With r2SCAN+rVV10, we obtain for orthorhombic KCuP<sub>3</sub> [Fmmm, orthorhombic] a magnetic moment of 0.00 μ_B/atom.
Calculations on tetragonal Co<sub>2</sub>PtAl<sub>4</sub> [P4/mmm, tetragonal] with DFT-PBE yield a magnetic moment of 0.11 μ_B/atom.